When a Ca vacancy in calcium gallium nitride (Ca<sub>6</sub>GaN<sub>5</sub>) (space group #193) (growth conditions giving the lowest defect formation energy) is calculated with r2SCAN with HSE06 band edges (remark: further charges may be stable), the E<sub>form</sub> at the VBM (q = -2) is 5.97 eV.
We ran r2SCAN+rVV10 with HSE06 band edges on N replacing Se in BiSb<sub>3</sub>Se<sub>6</sub> (space group #11) (Wyckoff position 2e (0.61, 0.25, 0.44), at the chemical potential limit most favorable to the defect) and found that its E<sub>form</sub> at the VBM (q = +1) is 3.31 eV, its E<sub>form</sub> at the VBM (q = 0) is 2.85 eV and its E<sub>form</sub> at the VBM (q = -1) is 2.85 eV.
When Ni replacing Si in 3C-SiC (growth conditions giving the lowest defect formation energy) is calculated with r2SCAN with HSE06 band edges, the E<sub>form</sub> at the VBM (q = +2) is 2.92 eV, the E<sub>form</sub> at the VBM (q = +1) is 3.39 eV, the E<sub>form</sub> at the VBM (q = 0) is 4.30 eV, the E<sub>form</sub> at the VBM (q = -1) is 5.65 eV and the E<sub>form</sub> at the VBM (q = -2) is 8.43 eV.
When a Zr vacancy in orthorhombic perovskite PbZrO<sub>3</sub> (space group #55) (growth conditions giving the lowest defect formation energy) is calculated with r2SCAN with HSE06 band edges (remark: further charges may be stable; The perfect crystal gains by a distortion that a defect or a carrier set off in another calculation, so it is probably unstable at 0 K, and these numbers are for the undistorted form), the E<sub>form</sub> at the VBM (q = -4) is 8.02 eV.
We ran r2SCAN+rVV10 with HSE06 band edges on N replacing Se in Ba<sub>3</sub>InSe<sub>4</sub>Br (space group #140) (growth conditions giving the lowest defect formation energy) and found that its E<sub>form</sub> at the VBM (q = +3) is 1.60 eV, its E<sub>form</sub> at the VBM (q = +2) is 1.92 eV, its E<sub>form</sub> at the VBM (q = +1) is 2.47 eV, its E<sub>form</sub> at the VBM (q = 0) is 3.57 eV and its E<sub>form</sub> at the VBM (q = -1) is 4.80 eV.
When N replacing O in LaAgOS (space group #129) (growth conditions giving the lowest defect formation energy) is calculated with r2SCAN with HSE06 band edges (remark: The perfect crystal gains by a distortion that a defect or a carrier set off in another calculation, so it is probably unstable at 0 K, and these numbers are for the undistorted form), the E<sub>form</sub> at the VBM (q = +2) is 2.89 eV and the E<sub>form</sub> at the VBM (q = -1) is 4.31 eV.
When N replacing O in NaI<sub>3</sub>O<sub>8</sub> (space group #81) (Wyckoff position 4h (0.09, 0.73, 0.14), chemical potentials set by the host's decomposition phases) is calculated with r2SCAN with HSE06 band edges (remark: further charges may be stable), the E<sub>form</sub> at the VBM (q = +3) is -0.56 eV, the E<sub>form</sub> at the VBM (q = +2) is 1.12 eV, the E<sub>form</sub> at the VBM (q = +1) is 3.74 eV and the E<sub>form</sub> at the VBM (q = -1) is 6.97 eV.
We ran r2SCAN with HSE06 band edges on Ca replacing Rb in RbH<sub>2</sub>I<sub>3</sub>O<sub>9</sub> (space group #1) (1a site at x = 0.28, y = 0.63, z = 0.3, in equilibrium with the competing phases the host would decompose into) and found that its E<sub>form</sub> at the VBM (q = +1) is -0.28 eV, its E<sub>form</sub> at the VBM (q = 0) is 3.25 eV and its E<sub>form</sub> at the VBM (q = -1) is 5.58 eV.